Within GFN1-xTB (tight binding), Ge5 Si1 (P21, #4) is found to have a lowest optical-branch frequency at the BZ center (negative for an imaginary mode) of 53.91 cm^-1.

Ba5Nb4O15 (P-3m1) was studied in DFT-r2SCAN, where its C11 equals 238 GPa, its C12 equals 80.2 GPa, its C13 equals 70.5 GPa, its C33 equals 190 GPa, its C44 equals 51.9 GPa and its C14 equals 17.2 GPa.

Pd4 Zn5 Zr1 (P4/mmm, #123) was studied in DFT-HSE06, where its computed E_gap equals 0.00 eV.

Within DFT-r2SCAN, Sc2Ti4Sn3N3 (C2/c) is found to have an average net Bader charge per Sc atom of 1.57 e, an average net Bader charge per Ti atom of 1.44 e, an average net Bader charge per Sn atom of -0.99 e and an average net Bader charge per N atom of -1.97 e.

Within DFT-r2SCAN, Co1 Cu3 Y4 (Pmm2, #25) is found to have a plasma frequency of 3.11 eV, a root mean square (RMS) electron velocity on the Fermi surface of 3.40 ×10⁵ m/s, a resistivity–mean free path product (ρλ) of 19.1 ×10⁻¹⁶ Ω m², a minimum unscreened plasma frequency of 2.21 eV, a largest principal plasma frequency of 3.59 eV and a resistivity scaling figure of merit ρλ for the best axis of 14.1 ×10⁻¹⁶ Ω m².

Ba1 La2 Mn1 Se5 (I4/mcm, #140) (T = 600 K) was studied in r2SCAN+rVV10, where its phonon thermal conductivity (κph) equals 0.55 W/m·K, its isotopically pure lattice thermal conductivity equals 0.55 W/m·K, its lattice thermal conductivity at a grain size of 100 nm equals 0.51 W/m·K, its thermal diffusivity of the lattice equals 0.37 mm²/s, its isochoric volumetric heat capacity equals 1.50 MJ/(m³ K) and its heat-capacity-weighted anharmonic linewidth (% of frequency) equals 7.7.

Within DFT-HSE06, O1 Se1 Zr1 (P213, #198) is found to have a computed E_gap of 2.95 eV.

Within PET-OMat-S (machine-learned potential), Al2 Cr5 Ti1 (P-4m2, #115) is found to have a lowest optical-branch frequency at the BZ center (negative for an imaginary mode) of 142.2 cm^-1.

La_i in Ga1 La2 N3 (C2/c, #15) (chemical potential limit: equilibrium with host decomposition phases) was studied in r2SCAN with HSE06 band edges (remark: further charges may be stable), where its formation energy (charge +3, Fermi level at VBM) equals 0.87 eV.

Pb on Zn's site in ZnInGaO4 (R3m) was studied in DD-RSH-CAM (remark: further charges may be stable), where its spectral width of the emission at T = 300 K (h⁺ capture, initial q = +1) equals 0.69 eV.

Within DFT-r2SCAN, ordered Hf0.25Zr0.75Pt2 (Immm, #71) is found to have a DOS near EF (about ±0.4 eV) of 0.553 states/eV per atom.

K2AlHF4 (P4/mmm) was studied in DFT-r2SCAN, where its convex hull distance ΔE_hull equals 19 meV/atom, its E_coh equals 4.27 eV atom⁻¹ and its density ρ equals 2.42 g cm⁻³.

Within r2SCAN with HSE06 band edges, H_i in La1 O9 Ta3 (C2/m, #12) is found to have a donor level (1+/0) above Ev of 3.79 eV and a donor level (1+/0) below Ec of 0.00 eV.

Ti_Bi in Bi2 O6 Sr1 (P-31m, #162) (substitution level 1/6) was studied in r2SCAN+D3(BJ)-ATM, where its substitutional energy equals -4.89 eV.

V_Ga in Ga1 Nb1 O6 Sr2 (I4/m, #87) (in the growth limit that most favours this defect) was studied in r2SCAN with HSE06 band edges, where its formation energy with the Fermi level at midgap equals 1.46 eV.

Within r2SCAN + spin-orbit coupling, n-type carriers in Ba2 S1 Se3 Ti1 (Immm, #71) (remark: The undoped crystal's own electrons and holes change the coefficient by 10 μV/K or more up to 10¹⁹ per cm³ at 300 K, up to 10²⁰ at 600 K and up to 10²⁰ at 900 K, and the second set's often at heavier doping and lower temperature too. Those values hang on the gap, and on giving electrons and holes the same relaxation time. r2SCAN usually makes a gap too narrow. HSE06 gives these bands a gap of 0.36 eV) is found to have a S (900 K, doping 1e+18 cm⁻³) of -20 μV K⁻¹, a S (900 K, doping 1e+19 cm⁻³) of -25 μV K⁻¹ and a S (900 K, doping 1e+20 cm⁻³) of -57 μV K⁻¹.